- AlSn₂Y₂ [P4/mbm]: DFT-r2SCAN mean Bader basin volume (Y) 17.9 Å³, mean Bader basin volume (Al) 22.4 Å³, mean Bader basin volume (Sn) 33.8 Å³
- SrCaMgIn [F-43m]: DFT-r2SCAN elastic constant (C11) 40.8 GPa, elastic constant (C12) 23.5 GPa, elastic constant (C44) 32.2 GPa
- AlHfNiPt [F4̄3m]: MS-PBEl volume 15.2 Å³ per atom
- AmLi₅O₅ [C2/m]: DFT-r2SCAN nearest neighbours (Li–O) 1.93 Å, nearest neighbours (Am–O) 2.07 Å
- Fe₃Li₂O₈Sn [Cc]: r²SCAN+U calculated least direct gap 0.53 eV, calculated band gap with spin-orbit coupling 0.24 eV
- Co₁₄CrFe [P4/mmm]: DFT-r2SCAN plasma frequency 3.84 eV, rms Fermi velocity 3.11 ×10⁵ m/s, resistivity times mean free path 13.5 ×10⁻¹⁶ Ω m², lowest plasma frequency 3.71 eV, highest plasma frequency 3.91 eV, resistivity times mean free path along best axis 13.3 ×10⁻¹⁶ Ω m²
- Co₃Cu₂Ho [P6/mmm]: DFT-r2SCAN states at the Fermi level 0.44 per eV per atom
- ordered Mg₀.₄Cd₀.₆S₀.₈Se₀.₂ [Imm2]: PET-MAD-S 1.6 (machine-learned potential) lowest optical phonon at the zone centre (negative if imaginary) 40.91 cm⁻¹
- tetragonal InSe₂Tl [I4/mcm], at 300 kelvin: r²SCAN+rVV10 lattice thermal conductivity (a) 0.39 W/(m K), lattice thermal conductivity (b) 0.39 W/(m K), lattice thermal conductivity (c) 1.4 W/(m K)
- AlLa₂O₆Sc [P2₁/c]: DFT-r2SCAN static permittivity 27.5
- Ga₂S₃ [Cmc2₁]: DFT-r2SCAN shear modulus 25 GPa, Young's modulus 60 GPa
- Ba₂S₄Ti(001) slab [P2₁/m], outermost layer Ba, subsurface S: r²SCAN+rVV10 outer atoms move out from slab middle (Ba) -0.34 Å
- Ge₃PtSr [I4mm], holes: HSE06+SOC Seebeck coefficient at 900 K (doping 1e+18 per cm³) -9 μV/K, Seebeck coefficient at 900 K (doping 1e+19 per cm³) -9 μV/K, Seebeck coefficient at 900 K (doping 1e+20 per cm³) -9 μV/K, Seebeck coefficient at 900 K (doping 1e+21 per cm³) -9 μV/K
- Al₂CdO₄ [P2₁/m], (001) plane strained biaxially by +2%, remaining dimensions unchanged: DFT-r2SCAN (remark: doubtful: a control may not isolate what it is meant to, or may not be quite as described) shortest distance from Cd to its first shell of neighbours 2.323 Å, longest distance from Cd to its first shell of neighbours 2.521 Å
- CGe₂OTi₄ [P3̄m1]: DFT-r2SCAN colour CIELAB (L*) 78, colour CIELAB (a*) 0.00, colour CIELAB (b*) 4, colour CIELAB (C*) 4
- Co₂Ge₂TaV [Pm]: DFT-HSE06 calculated band gap 1.55 eV